Simulation summary

With PBEsol+D3, we obtain for BaMg2Ag4 (I4/mmm) an average volume per atom of 21.2 Å³/atom.